Computed values

With HSE06 + spin-orbit coupling, we obtain for electrons as charge carriers in BeSb₂Sn [I4̄2d] a highest power factor over relaxation time (with a coefficient of at least 100 microvolt per K, 300 K) of 5.1 ×10¹⁰ W/(m K² s), a highest power factor over relaxation time (with a coefficient of at least 100 microvolt per K, 600 K) of 17 ×10¹⁰ W/(m K² s) and a highest power factor over relaxation time (with a coefficient of at least 100 microvolt per K, 900 K) of 52 ×10¹⁰ W/(m K² s).
Calculations on holes in BaIn [Cmcm] with HSE06 + spin-orbit coupling yield a highest power factor over relaxation time (300 K) of 0.18 ×10¹⁰ W/(m K² s), a highest power factor over relaxation time (600 K) of 0.040 ×10¹⁰ W/(m K² s) and a highest power factor over relaxation time (900 K) of 0.0023 ×10¹⁰ W/(m K² s).
Calculations on electrons as charge carriers in Ba₃O₆W [Fm3̄m] with r²SCAN + spin-orbit coupling yield a highest power factor over relaxation time (300 K) of 13 ×10¹⁰ W/(m K² s), a highest power factor over relaxation time (600 K) of 36 ×10¹⁰ W/(m K² s) and a highest power factor over relaxation time (900 K) of 58 ×10¹⁰ W/(m K² s).
With r²SCAN + spin-orbit coupling, we obtain for mobile holes (h⁺) in HLa₂LiO₃ [Immm] a highest power factor over relaxation time (300 K) of 9.1 ×10¹⁰ W/(m K² s), a highest power factor over relaxation time (600 K) of 17 ×10¹⁰ W/(m K² s) and a highest power factor over relaxation time (900 K) of 25 ×10¹⁰ W/(m K² s).
With HSE06 + spin-orbit coupling, we obtain for electrons as charge carriers in CCaN₂ [R3̄m] a highest power factor over relaxation time (300 K) of 5.0 ×10¹⁰ W/(m K² s), a highest power factor over relaxation time (600 K) of 18 ×10¹⁰ W/(m K² s) and a highest power factor over relaxation time (900 K) of 38 ×10¹⁰ W/(m K² s).
Calculations on holes in Rb3As [P63/mmc] with HSE06 + spin-orbit coupling yield a highest power factor over relaxation time (300 K) of 16 ×10¹⁰ W/(m K² s), a highest power factor over relaxation time (600 K) of 19 ×10¹⁰ W/(m K² s) and a highest power factor over relaxation time (900 K) of 18 ×10¹⁰ W/(m K² s).
Calculations on mobile holes (h⁺) in BaGeO₆Te [P3̄1c] with HSE06 + spin-orbit coupling yield a highest power factor over relaxation time (300 K) of 18 ×10¹⁰ W/(m K² s), a highest power factor over relaxation time (600 K) of 19 ×10¹⁰ W/(m K² s) and a highest power factor over relaxation time (900 K) of 18 ×10¹⁰ W/(m K² s).
Calculations on mobile holes (h⁺) in GeHg₂P₄Si [I4̄] with r²SCAN + spin-orbit coupling (remark: The undoped crystal's own electrons and holes change the coefficient by 10 μV/K or more up to 10¹⁸ per cm³ at 900 K, and the second set's often at heavier doping and lower temperature too. Those values hang on the gap, and on giving electrons and holes the same relaxation time. r2SCAN usually makes a gap too narrow. HSE06 gives these bands a gap of 1.43 eV) yield a highest power factor over relaxation time (with a coefficient of at least 100 microvolt per K, 300 K) of 11 ×10¹⁰ W/(m K² s).